r²SCAN gives Hf₆SnSb₂ [P6̄2m] a Hf 5d electron count per atom (filled states) of 3.2, a DOS-weighted average of E − EF over occupied Hf 5d states of -2.22 eV, a Sn 5s electron count per atom (filled states) of 1.2, a DOS-weighted average of E − EF over occupied Sn 5s states of -8.89 eV, a Sn 5p electron count per atom (filled states) of 3.0 and a DOS-weighted average of E − EF over occupied Sn 5p states of -3.58 eV.

r²SCAN+rVV10 predicts that La₄SeS₅ [Immm] has a La 5d electron count per atom (filled states) of 1.7, a La 4f electron count per atom (filled states) of 0.2, a mean energy of the filled lanthanum 4f states measured from the valence band edge of -1.00 eV, a Se 4p electron count per atom (filled states) of 4.7, a mean energy of the filled selenium 4p states measured from the valence band edge of -1.93 eV and a S 3p electron count per atom (filled states) of 4.7.

r²SCAN+U gives CuNiPtO4 [Imma] an O 2p electron count per atom (filled states) of 5.0 and a mean energy of the filled oxygen 2p states measured from the valence band edge of -4.42 eV.

r²SCAN predicts that Ag₇In₂Sn₂ [C2/m] has an Ag 4d electron count per atom (filled states) of 9.8, a DOS-weighted average of E − EF over occupied Ag 4d states of -5.08 eV, an In 5s electron count per atom (filled states) of 1.4, a DOS-weighted average of E − EF over occupied In 5s states of -5.52 eV, an In 5p electron count per atom (filled states) of 2.3 and a DOS-weighted average of E − EF over occupied In 5p states of -3.23 eV.

r²SCAN predicts that CaPd₆Bi [P4/mmm] has a Pd 4d electron count per atom (filled states) of 9.4, a DOS-weighted average of E − EF over occupied Pd 4d states of -2.59 eV, a Bi 6s electron count per atom (filled states) of 1.7, a DOS-weighted average of E − EF over occupied Bi 6s states of -11.34 eV, a Bi 6p electron count per atom (filled states) of 2.9 and a DOS-weighted average of E − EF over occupied Bi 6p states of -4.75 eV.

r²SCAN predicts that barium sulfite [Pm] has a Ba 5p electron count per atom (filled states) of 6.0, a mean energy of the filled barium 5p states measured from the valence band edge of -11.08 eV, a S 3p electron count per atom (filled states) of 2.1, a mean energy of the filled sulfur 3p states measured from the valence band edge of -5.19 eV, an O 2p electron count per atom (filled states) of 5.0 and a mean energy of the filled oxygen 2p states measured from the valence band edge of -3.31 eV.

r²SCAN predicts that alpha-UB₂C has a U 6d electron count per atom (filled states) of 2.4, a DOS-weighted average of E − EF over occupied U 6d states of -4.54 eV, a U 5f electron count per atom (filled states) of 2.8, a DOS-weighted average of E − EF over occupied U 5f states of -1.15 eV, a B 2p electron count per atom (filled states) of 2.2 and a DOS-weighted average of E − EF over occupied B 2p states of -4.84 eV.

r²SCAN gives Zr4TiNi [P4/mcc] a Zr 4d electron count per atom (filled states) of 3.1, a DOS-weighted average of E − EF over occupied Zr 4d states of -1.44 eV, a Ti 3d electron count per atom (filled states) of 3.0, a DOS-weighted average of E − EF over occupied Ti 3d states of -1.06 eV, a Ni 3d electron count per atom (filled states) of 8.8 and a DOS-weighted average of E − EF over occupied Ni 3d states of -2.58 eV.

r²SCAN gives RbHg₂ [Imma] a Rb 4p electron count per atom (filled states) of 6.0, a DOS-weighted average of E − EF over occupied Rb 4p states of -12.79 eV, a Hg 5d electron count per atom (filled states) of 10 and a DOS-weighted average of E − EF over occupied Hg 5d states of -7.52 eV.

r²SCAN gives Pd₂BiTe [Pbcm] a Te 5s electron count per atom (filled states) of 1.8, a DOS-weighted average of E − EF over occupied Te 5s states of -11.93 eV, a Te 5p electron count per atom (filled states) of 4.1 and a DOS-weighted average of E − EF over occupied Te 5p states of -3.86 eV.

r²SCAN gives Sc4Cu3Ag [P4/mmm] a Sc 3d electron count per atom (filled states) of 1.9, a DOS-weighted average of E − EF over occupied Sc 3d states of -1.84 eV, a Cu 3d electron count per atom (filled states) of 9.7, a DOS-weighted average of E − EF over occupied Cu 3d states of -3.36 eV, an Ag 4d electron count per atom (filled states) of 9.7 and a DOS-weighted average of E − EF over occupied Ag 4d states of -5.38 eV.

r²SCAN gives Ag5TeS6 [C2/m] an Ag 4d electron count per atom (filled states) of 9.7, a DOS-weighted average of E − EF over occupied Ag 4d states of -3.87 eV, a Te 5s electron count per atom (filled states) of 1.9, a DOS-weighted average of E − EF over occupied Te 5s states of -11.89 eV, a Te 5p electron count per atom (filled states) of 3.0 and a S 3p electron count per atom (filled states) of 4.7.

r²SCAN gives TaNi₄Al₅ [P4/mmm] a Ta 5d electron count per atom (filled states) of 4.2, a DOS-weighted average of E − EF over occupied Ta 5d states of -2.49 eV, a Ni 3d electron count per atom (filled states) of 9.0, a DOS-weighted average of E − EF over occupied Ni 3d states of -2.42 eV, an Al 3p electron count per atom (filled states) of 2.4 and a DOS-weighted average of E − EF over occupied Al 3p states of -4.44 eV.

r²SCAN gives HfPdSb [Pnma] a Sb 5p electron count per atom (filled states) of 3.6 and a DOS-weighted average of E − EF over occupied Sb 5p states of -4.58 eV.

r²SCAN predicts that Tl2GeF4 [Fmm2] has a Tl 6s electron count per atom (filled states) of 1.9, a mean energy of the filled thallium 6s states measured from the valence band edge of -3.09 eV, a Tl 6p electron count per atom (filled states) of 0.5, a mean energy of the filled thallium 6p states measured from the valence band edge of -3.38 eV, a Ge 4s electron count per atom (filled states) of 1.5 and a mean energy of the filled germanium 4s states measured from the valence band edge of -4.38 eV.

r²SCAN predicts that ZrP₅ [P2₁/m] has a Zr 4d electron count per atom (filled states) of 3.0, a DOS-weighted average of E − EF over occupied Zr 4d states of -3.00 eV, a P 3p electron count per atom (filled states) of 3.4 and a DOS-weighted average of E − EF over occupied P 3p states of -4.83 eV.

r²SCAN+rVV10 predicts that CsKUS₃ [C2/c] has a Cs 5p electron count per atom (filled states) of 6.0, a mean energy of the filled cesium 5p states measured from the valence band edge of -8.56 eV, a K 3p electron count per atom (filled states) of 6.0, a mean energy of the filled potassium 3p states measured from the valence band edge of -13.90 eV, a U 6d electron count per atom (filled states) of 2.4 and a U 5f electron count per atom (filled states) of 2.8.

r²SCAN+rVV10 predicts that La₃CTe₂ [C2/c] has a La 5d electron count per atom (filled states) of 2.0, a La 4f electron count per atom (filled states) of 0.2, a DOS-weighted average of E − EF over occupied La 4f states of -2.20 eV, a C 2p electron count per atom (filled states) of 3.1, a DOS-weighted average of E − EF over occupied C 2p states of -1.74 eV and a Te 5s electron count per atom (filled states) of 1.6.

r²SCAN gives Ti4Fe2In5 [P2/m] a Ti 3d electron count per atom (filled states) of 2.9, a DOS-weighted average of E − EF over occupied Ti 3d states of -1.76 eV, a Fe 3d electron count per atom (filled states) of 6.8, a DOS-weighted average of E − EF over occupied Fe 3d states of -2.27 eV, an In 5s electron count per atom (filled states) of 1.1 and a DOS-weighted average of E − EF over occupied In 5s states of -6.01 eV.

r²SCAN predicts that Cm₂O₂Se [P3̄m1] has a Se 4p electron count per atom (filled states) of 4.6 and a mean energy of the filled selenium 4p states measured from the valence band edge of -1.77 eV.

r²SCAN gives La₅Ga₂ [Ibam] a Ga 4p electron count per atom (filled states) of 2.1 and a DOS-weighted average of E − EF over occupied Ga 4p states of -1.35 eV.

r²SCAN predicts that Mg₈RuCu₂ [Immm] has a Ru 4d electron count per atom (filled states) of 8.2, a DOS-weighted average of E − EF over occupied Ru 4d states of -1.48 eV, a Cu 3d electron count per atom (filled states) of 9.9 and a DOS-weighted average of E − EF over occupied Cu 3d states of -3.17 eV.

r²SCAN+rVV10 predicts that BaZnSb₂ [I4/mmm] has a Sb 5p electron count per atom (filled states) of 4.2 and a DOS-weighted average of E − EF over occupied Sb 5p states of -2.38 eV.

r²SCAN gives Ba8Bi6O21 [P-1] a Ba 5p electron count per atom (filled states) of 5.9, a DOS-weighted average of E − EF over occupied Ba 5p states of -11.75 eV, a Bi 6s electron count per atom (filled states) of 1.2, a DOS-weighted average of E − EF over occupied Bi 6s states of -9.14 eV, a Bi 6p electron count per atom (filled states) of 1.2 and a DOS-weighted average of E − EF over occupied Bi 6p states of -4.57 eV.

r²SCAN gives calcium diphosphate [P2₁/c] a P 3p electron count per atom (filled states) of 1.1, a mean energy of the filled phosphorus 3p states measured from the valence band edge of -4.89 eV, an O 2p electron count per atom (filled states) of 5.1 and a mean energy of the filled oxygen 2p states measured from the valence band edge of -2.47 eV.

r²SCAN gives ErHg₂ [P6/mmm] an Er 5d electron count per atom (filled states) of 2.5, a DOS-weighted average of E − EF over occupied Er 5d states of -2.41 eV, a Hg 5d electron count per atom (filled states) of 9.9 and a DOS-weighted average of E − EF over occupied Hg 5d states of -7.96 eV.

r²SCAN+rVV10 predicts that CdSnSbAs [Cc] has a Cd 4d electron count per atom (filled states) of 10, a DOS-weighted average of E − EF over occupied Cd 4d states of -8.75 eV, a Sn 5s electron count per atom (filled states) of 1.4, a DOS-weighted average of E − EF over occupied Sn 5s states of -8.04 eV, a Sn 5p electron count per atom (filled states) of 2.3 and a Sb 5s electron count per atom (filled states) of 1.7.

r²SCAN gives MoCrNiRu [Pmmm] a Ru 4d electron count per atom (filled states) of 7.3 and a DOS-weighted average of E − EF over occupied Ru 4d states of -3.08 eV.

r²SCAN+rVV10 gives (H3O)2GeF6·2H2O [P21/c] a H 1s electron count per atom (filled states) of 0.4, a mean energy of the filled hydrogen 1s states measured from the valence band edge of -6.30 eV, a F 2p electron count per atom (filled states) of 5.6 and a mean energy of the filled fluorine 2p states measured from the valence band edge of -2.04 eV.

r²SCAN gives NiPdGaAl [P4mm] a Ga 4p electron count per atom (filled states) of 2.3, a DOS-weighted average of E − EF over occupied Ga 4p states of -4.55 eV, an Al 3p electron count per atom (filled states) of 2.3 and a DOS-weighted average of E − EF over occupied Al 3p states of -4.55 eV.

r²SCAN predicts that Sr2AgZn3Si4 [P-4m2] has an Ag 4d electron count per atom (filled states) of 9.8, a DOS-weighted average of E − EF over occupied Ag 4d states of -5.37 eV, a Zn 3d electron count per atom (filled states) of 9.9, a DOS-weighted average of E − EF over occupied Zn 3d states of -7.63 eV, a Si 3p electron count per atom (filled states) of 3.7 and a DOS-weighted average of E − EF over occupied Si 3p states of -2.79 eV.

r²SCAN gives MnRh₄Ir [Cmmm] a Mn 3d electron count per atom (filled states) of 5.5, a DOS-weighted average of E − EF over occupied Mn 3d states of -3.06 eV, a Rh 4d electron count per atom (filled states) of 8.2, a DOS-weighted average of E − EF over occupied Rh 4d states of -3.08 eV, an Ir 5d electron count per atom (filled states) of 7.9 and a DOS-weighted average of E − EF over occupied Ir 5d states of -3.47 eV.